First-principles data

| Compound | Space group | Functional | Result |
|---|---|---|---|
| wurtzite ZnO | - | DFT (PBE) | unit cell volume (Z = 2) 49.40 Å³ |
| ScInAl2N4 | P2/m | TM | cell volume (8 atoms) 81.03 Å³ |